DFT results

According to r2SCAN, orthorhombic Li₃FeN₂ (Ibam) has a nearest-neighbour bond length d(Fe–N) of 1.95 Å and a nearest-neighbour bond length d(Li–N) of 2.09 Å.
At the r2SCAN level, trigonal Cs₃LiMn₂Br₉ (P3̄m1) shows an average spin moment ms per Mn site including the moments it induces of 4.49 μ_B.
At the r2SCAN level, tetragonal CaRhAs₂ (P4/nmm) shows an average imaginary part of the interband relative permittivity (800–2500 nm) of 26.
According to r2SCAN with HSE06 band edges, a Mn-for-In substitution in monoclinic Sr₂In₂O₅ (C2/m) (Δμ at the growth limit of lowest defect ΔHf) (remark: further charges may be stable) has a defect formation energy at the valence band maximum (q = +2) of -1.70 eV.
At the r2SCAN+rVV10 and r2SCAN level, triclinic ZnC₆H₂O₄N₂·2H₂O (P1̄) shows an effective longitudinal optical phonon frequency of 56 meV.
At the r2SCAN level, tetragonal La₂MgCu₄Ga₃ (P4̄m2) shows a partial DOS of La 5d states at EF per eV and La atom of 1.30, a partial DOS of La 4f states at EF per eV and La atom of 0.090, a partial DOS of Cu 3d states at EF per eV and Cu atom of 0.14, a partial DOS of Ga 4s states at EF per eV and Ga atom of 0.036 and a partial DOS of Ga 4p states at EF per eV and Ga atom of 0.74.
At the r2SCAN with HSE06 band edges level, a missing Sc atom in monoclinic Ca₂ScSbO₆ (P2₁/c) (Δμ at the growth limit of lowest defect ΔHf) (remark: further charges may be stable) shows a formation energy with the Fermi level at midgap of 1.81 eV.
According to HSE06, trigonal PbSiTeO₆ (P312) has a calculated Eg^dir of 4.23 eV, a theoretical density of 6.47 g/cc and a formation energy with respect to competing phases of 21 meV atom⁻¹.
At the r2SCAN with HSE06 band edges level, a N-for-O substitution in orthorhombic Ti₃GeO₈ (C222) (4g site at (0, 0.2, 0), under growth conditions most favorable to the defect) (remark: further charges may be stable) shows a formation energy with the Fermi level at midgap of 3.01 eV.
At the HSE06 + SOC level, holes in SeS (P1) shows a maximum S²σ/τ at 300 K for abs(S) ≥ 100 μV/K of 15 ×10¹⁰ W/(m K² s).
At the r2SCAN level, tetragonal FeCu₂Al₄ (I4/mmm) shows a shear elastic modulus of 75.1 GPa, a Young's modulus E of 186 GPa, a Poisson's ratio σ of 0.24, a theoretical density of 4.93 g/cc, a hydrostatic bulk modulus of 119 GPa and a universal anisotropy factor AU of 0.48.
At the r2SCAN+U level, Ba8Fe8O21 (P1) shows an average electron effective mass of 4.10 m_0.
According to r2SCAN+rVV10, Sn-119 Mossbauer data on monoclinic SnF₄ (P2₁/c) has a δIS (Sn, rel. to CaSnO₃ or SnO₂) of -0.12 mm/s, a Sn quadrupole splitting of 2.24 mm/s, a Sn-site Vzz of -26.9 ×10²¹ V/m² and a Sn-site field-gradient asymmetry parameter of 0.13.
At the r2SCAN level, MgZn2Se3 (Cc) shows a single-crystal elastic constant C11 of 98.3 GPa, a single-crystal elastic constant C12 of 43.5 GPa, a single-crystal elastic constant C13 of 36.0 GPa, a single-crystal elastic constant C22 of 98.6 GPa, a single-crystal elastic constant C23 of 37.0 GPa and a single-crystal elastic constant C33 of 104 GPa.
According to HSE06, trigonal AsI₃ (P3̄1m) has a calculated band gap of 2.52 eV. In experiments on AsI3 (R-3), the band gap is 2.08 eV (293 K, indirect, optical absorption).
According to r2SCAN, tetragonal FeCoPdPt (I4̄m2) has a Re(ε) at 633 nm of -6.6 and an imaginary relative permittivity (2nk) at 633 nm of 33.